According to r²SCAN, melt-quenched amorphous Nb70Si30 (remark: a learned potential made the glass; this method failed its lab check) has a total thermal conductivity k (600 K) of 9.41 W m⁻¹ K⁻¹.
According to r²SCAN, amorphous Nb70Ge30 (remark: a learned potential made the glass; this method failed its lab check) has a total thermal conductivity k (100 K) of 1.92 W m⁻¹ K⁻¹, a total thermal conductivity k (150 K) of 2.72 W m⁻¹ K⁻¹, a total thermal conductivity k (200 K) of 3.46 W m⁻¹ K⁻¹, a total thermal conductivity k (250 K) of 4.19 W m⁻¹ K⁻¹, a total thermal conductivity k (400 K) of 6.38 W m⁻¹ K⁻¹ and a total thermal conductivity k (500 K) of 7.86 W m⁻¹ K⁻¹.
At the r²SCAN level, amorphous Mo46B34Al20 (remark: a learned potential made the glass; this method failed its lab check) shows a total thermal conductivity k (100 K) of 1.60 W m⁻¹ K⁻¹, a total thermal conductivity k (150 K) of 2.28 W m⁻¹ K⁻¹, a total thermal conductivity k (200 K) of 2.91 W m⁻¹ K⁻¹, a total thermal conductivity k (250 K) of 3.53 W m⁻¹ K⁻¹, a total thermal conductivity k (400 K) of 5.39 W m⁻¹ K⁻¹ and a total thermal conductivity k (500 K) of 6.67 W m⁻¹ K⁻¹.
At the r²SCAN level, melt-quenched amorphous Mo74Si26 (remark: a learned potential made the glass; this method failed its lab check) shows a total thermal conductivity k (100 K) of 2.12 W m⁻¹ K⁻¹, a total thermal conductivity k (150 K) of 3.02 W m⁻¹ K⁻¹, a total thermal conductivity k (200 K) of 3.87 W m⁻¹ K⁻¹, a total thermal conductivity k (250 K) of 4.71 W m⁻¹ K⁻¹, a total thermal conductivity k (400 K) of 7.25 W m⁻¹ K⁻¹ and a total thermal conductivity k (500 K) of 8.98 W m⁻¹ K⁻¹.
At the r²SCAN level, melt-quenched amorphous Ni70B30 (remark: a learned potential made the glass; this method failed its lab check) shows a total thermal conductivity k (600 K) of 14.3 W m⁻¹ K⁻¹.
According to r²SCAN, melt-quenched amorphous Cu51La49 (remark: a learned potential made the glass; this method failed its lab check) has a total thermal conductivity k (100 K) of 2.00 W m⁻¹ K⁻¹, a total thermal conductivity k (150 K) of 2.89 W m⁻¹ K⁻¹, a total thermal conductivity k (200 K) of 3.77 W m⁻¹ K⁻¹, a total thermal conductivity k (250 K) of 4.64 W m⁻¹ K⁻¹, a total thermal conductivity k (400 K) of 7.24 W m⁻¹ K⁻¹ and a total thermal conductivity k (500 K) of 8.96 W m⁻¹ K⁻¹.
At the r²SCAN level, amorphous Zr73W27 (remark: a learned potential made the glass; this method failed its lab check) shows a total thermal conductivity k (100 K) of 2.18 W m⁻¹ K⁻¹, a total thermal conductivity k (150 K) of 3.10 W m⁻¹ K⁻¹, a total thermal conductivity k (200 K) of 3.99 W m⁻¹ K⁻¹, a total thermal conductivity k (250 K) of 4.87 W m⁻¹ K⁻¹, a total thermal conductivity k (400 K) of 7.53 W m⁻¹ K⁻¹ and a total thermal conductivity k (500 K) of 9.31 W m⁻¹ K⁻¹.
According to r²SCAN, melt-quenched amorphous Ni57.5Nb42.5 (remark: a learned potential made the glass; this method failed its lab check) has a total thermal conductivity k (600 K) of 10.9 W m⁻¹ K⁻¹.